First-principles data

Crystal & Symmetry & Theory & N-type doping limit below the conduction-band bottom [eV] & P-type doping limit above the valence-band top [eV] & Higher doping limit [eV] \\
\hline
HgGa4As4S & R3m & the study of doping limits (r2SCAN, against HSE06's band edges) & -0.07 & 0.64 & 0.64 \\